## Cd6 S1 Se2 Te3 (space group P3m1, No. 156)
PET-OMAD-S (machine-learned potential) results
softest optical mode frequency at q = 0 (negative if unstable): 18.61 cm⁻¹
directionally averaged lattice thermal conductivity κL at 300 K: 2.651 W m⁻¹ K⁻¹
lattice contribution to the thermal conductivity normal to the c axis at 300 K: 2.747 W m⁻¹ K⁻¹
lattice thermal conductivity in the c direction at 300 K: 2.459 W m⁻¹ K⁻¹
mean κ_lat of the monoisotopic crystal at T = 300 K: 2.688 W m⁻¹ K⁻¹

## Fe1 Mn1 O6 Ti2 (space group P1, No. 1), at 300 K
r²SCAN+U results
ω at 50% κph accumulation (100 nm grains): 98 cm⁻¹
ω at 90% κph accumulation (100 nm grains): 255 cm⁻¹

## ZrPt9Sn2 (space group P4/mmm)
r2SCAN meta-GGA results
imaginary dielectric function ε2 (interband only) at 3 eV: 20
imaginary dielectric function ε2 (interband only) at 5 eV: 8.8

## Ba2 In1 Pd3 Sb4 (space group P-4m2, No. 115)
r²SCAN+rVV10 results
volume-normalized absorption cross section of a small nanosphere in water (400–700 nm): 19 μm²/μm³
volume-normalized absorption cross section of a small nanosphere in water (700–1350 nm): 9.0 μm²/μm³

## As1 Co1 H1 O5 Sr1 (space group P212121, No. 19)
r²SCAN+U and HSE06 results
frequency of the strongest IR mode: 3514 cm⁻¹
maximum IR mode intensity: 1060 km/mol
total infrared intensity: 5385 km/mol
ωLO,max: 3537 cm⁻¹

## Ag3 Cs3 S8 Ta2 (space group C2, No. 5)
r²SCAN+rVV10 shifted to the HSE06 gap results
refractive index at 589 nm at 21° to the c axis: 2.23
589 nm refractive index along an indicatrix axis inclined at 27° to a: 2.28
nb(589 nm): 2.33

## La1 Ni1 Zn1 (space group P-62m, No. 189)
r2SCAN meta-GGA results
imaginary dielectric function ε2 (interband only) at 3 eV: 11
imaginary dielectric function ε2 (interband only) at 5 eV: 7.0

## Ba4CaZr5O15 (space group P4/mmm)
r2SCAN meta-GGA results
CBM effective mass: 0.59 m₀

## Ga2 Mg1 (space group Cmmm, No. 65)
r2SCAN meta-GGA results
NN Ga–Ga separation: 2.87 angstrom
distance between the nearest magnesium and gallium atoms: 2.89 angstrom

## Ba1 Ir1 O4 (space group P-1, No. 2)
r2SCAN meta-GGA results
DOS effective mass md* of the conduction band: 15 m₀
conduction-band effective DOS at 300 K: 1.4e+21 per cm³
CB1–CB2 separation within the CBM spin channel: 0.01 eV
hole effective mass mh*: 17 m₀
density-of-states mass md* for holes: 15 m₀
effective DOS Nv (T = 300 K): 1.4e+21 per cm³

## Al2 Eu1 Ni1 Zn1 (space group I4mm, No. 107)
rVV10+U results
volume per atom: 19 Å³/atom

## chalcopyrite Ga0.5Al0.5N, -2.25% biaxial strain in the (001) plane, other dimensions held
r2SCAN meta-GGA results
softest optical mode frequency at q = 0 (negative if unstable): 222.5 cm⁻¹

## MgCd4Te5 (space group I-4m2), In on Cd's site, site 4e at 0 0 0.2, in the growth that favours it most
r²SCAN+rVV10 with HSE06 band edges results
remark: further charges may be stable
defect formation enthalpy with the Fermi energy at midgap: 0.03 eV

## Ir2 Sr1 Zn9 (space group I41/amd, No. 141)
r2SCAN meta-GGA results
unscreened intraband plasma energy: 3.61 eV
minimum unscreened plasma energy over polarizations: 3.49 eV
lowest-energy plasmon: 13.33 eV
−ε1/ε2 at 633 nm: 0.46
solar absorptance αs (opaque): 34 %
T_lum (film thickness 10 nm): 26 %

## AgHf2(PO4)3 (space group R-3c)
r2SCAN meta-GGA results
frequency of the most intense Raman mode: 1045 cm⁻¹
integrated intensity of the strongest Raman line as a percentage of the total: 21
Raman efficiency of the strongest peak: 47 ×10⁻⁹ per cm per sr
Raman efficiency summed over all modes: 220 ×10⁻⁹ per cm per sr
mean optical dielectric constant: 2.94

## corundum (alumina), Cu–C complex (Cu_i–C_O)
r2SCAN meta-GGA results
remark: the host may rearrange around C_O–Cu_i(+3); a level of C_O–Cu_i may be missing
pair binding energy for C_O[2+] + Cu_i[1+] → (C_O-Cu_i)[3+] (energy released on pairing): 1.08 eV

## Fe3AlO6 (space group Ia-3), (111) surface
r²SCAN+U results
VBM depth below vacuum: 6.3 eV

## Ni1 Pt6 Zn1 (space group P4/mmm, No. 123)
r2SCAN meta-GGA results
mean net atomic charge of Ni from Bader analysis: 0.57 e
mean net atomic charge of Pt from Bader analysis: -0.23 e
mean net atomic charge of Zn from Bader analysis: 0.81 e

## Cu2 La2 Zn3 (space group C2/m, No. 12)
r2SCAN meta-GGA results
reflectance at a wavelength of 450 nm: 63 %
reflectance at a wavelength of 550 nm: 66 %
reflectance at a wavelength of 633 nm: 64 %
reflectance at a wavelength of 650 nm: 65 %

## Ba2 H3 I1 (space group P-3m1, No. 164), (0001) slab, terminated by half a plane of I, with Ba beneath
r2SCAN meta-GGA results
lowest empty surface level below the bottom of the conduction band: 0.17 eV
isotropic part of the surface stress tensor (positive for tension): 0.0 N/m

## K2 Na2 Nb2 O13 Sm4 (space group C2/c, No. 15)
r2SCAN meta-GGA results
mean net atomic charge of K from Bader analysis: 0.85 e
mean net atomic charge of Na from Bader analysis: 0.87 e
mean net atomic charge of Sm from Bader analysis: 2.19 e
mean net atomic charge of Nb from Bader analysis: 2.70 e
mean net atomic charge of O from Bader analysis: -1.35 e

## Sr2Pd3Sb2As (space group Immm)
r2SCAN meta-GGA results
imaginary dielectric function ε2 (interband only) at 3 eV: 9.4
imaginary dielectric function ε2 (interband only) at 5 eV: 5.9

## In2 Se4 Sn1 (space group C2/m, No. 12)
r²SCAN+rVV10 results
volume per atom: 27 Å³/atom

## Zr2IrGa (space group P21/m)
r2SCAN meta-GGA results
shear modulus: 55.5 GPa
E-modulus: 147 GPa
negative ratio of transverse to axial strain: 0.33
mass density: 9.65 g/cc
modulus of hydrostatic compression: 137 GPa
A^U: 2.1